{"formula": "amorphous Zr63Ti37", "xc": "DFT-r2SCAN", "remark": "a learned potential made the glass; some cells are partly ordered", "states at Fermi level [per eV per atom]": 1.2, "bare Sommerfeld coefficient [×10⁻⁴ k_B/K per atom]": 3.5}
{"formula": "TiNbVAl", "sg": "F-43m", "case": "double counting: fixed, bands: r2scan, kelvin: 600", "xc": "r²SCAN+DMFT at 600 K with a fixed double counting", "magnetic ions' share of the states at the poorer edge of the gap by DMFT, taken as 0 if there is no gap or a wide band sets it [%]": 0.00, "electronic heat capacity coefficient by DMFT [mJ/(mol K²)]": 12.8}
{"formula": "Ru-Co-Ir compound Ru6CoIr", "sg": "#200", "xc": "PBEsol+DMFT", "electronic heat capacity coefficient γ [mJ/(mol K²)]": 29.816}
{"formula": "amorphous Ni44Pt31B18P7", "xc": "DFT-r2SCAN", "remark": "a learned potential made the glass", "states at Fermi level [per eV per atom]": 0.57, "bare Sommerfeld coefficient [×10⁻⁴ k_B/K per atom]": 1.6}
{"formula": "C2H10CdCl4N2", "sg": "#14", "xc": "r²SCAN+rVV10", "vibrational entropy (50 K) [J/(mol K)]": 42, "vibrational entropy (100 K) [J/(mol K)]": 114, "vibrational entropy (200 K) [J/(mol K)]": 228, "vibrational entropy (298 K) [J/(mol K)]": 308, "vibrational entropy (600 K) [J/(mol K)]": 486, "vibrational entropy (1000 K) [J/(mol K)]": 656}
{"formula": "CoGeIn2O6", "sg": "#146", "xc": "r²SCAN+U", "isochoric heat capacity (50 K) [J/(mol K)]": 25, "isochoric heat capacity (100 K) [J/(mol K)]": 74, "isochoric heat capacity (200 K) [J/(mol K)]": 150, "isochoric heat capacity (298 K) [J/(mol K)]": 191, "isochoric heat capacity (600 K) [J/(mol K)]": 232, "isochoric heat capacity (1000 K) [J/(mol K)]": 243}
{"formula": "Y-Sc-Ru compound Y3ScRu4", "sg": "#123", "xc": "DFT-r2SCAN", "energy above hull [meV/atom]": 48, "cohesive energy [eV/atom]": 5.53, "states at Fermi level [per eV per atom]": 0.67, "unenhanced Sommerfeld coefficient [mJ/(mol K²)]": 12.56, "density [g/cm³]": 7.95}
{"formula": "double perovskite Ca2CoO6W", "xc": "r²SCAN+U", "vibrational entropy (50 K) [J/(mol K)]": 10, "vibrational entropy (100 K) [J/(mol K)]": 46, "vibrational entropy (200 K) [J/(mol K)]": 128, "vibrational entropy (298 K) [J/(mol K)]": 199, "vibrational entropy (600 K) [J/(mol K)]": 351, "vibrational entropy (1000 K) [J/(mol K)]": 473}
{"formula": "Mg-Zr-Ti compound MgZr2Ti", "sg": "#123", "case": "(110) slab, 4.3 Å thin film", "xc": "PBEsol+DMFT", "electronic heat capacity coefficient γ [mJ/(mol K²)]": 13.032}
{"formula": "Hf4Ir7Ge6", "sg": "Im-3m", "xc": "DFT-r2SCAN", "energy above hull [meV/atom]": 0.0, "cohesive energy [eV/atom]": 6.59, "states at Fermi level [per eV per atom]": 0.19, "unenhanced Sommerfeld coefficient [mJ/(mol K²)]": 7.7, "density [g/cm³]": 15.28, "formation energy with spin-orbit coupling [eV/atom]": -0.767}
{"formula": "Sc6CP2", "sg": "P21/c", "xc": "DFT-r2SCAN", "energy above hull [meV/atom]": 0.0, "cohesive energy [eV/atom]": 5.27, "states at Fermi level [per eV per atom]": 0.52, "unenhanced Sommerfeld coefficient [mJ/(mol K²)]": 11.16, "density [g/cm³]": 3.40}
{"formula": "CuSiTe3", "sg": "#148", "xc": "PBEsol+DMFT", "electronic heat capacity coefficient γ [mJ/(mol K²)]": 7.395}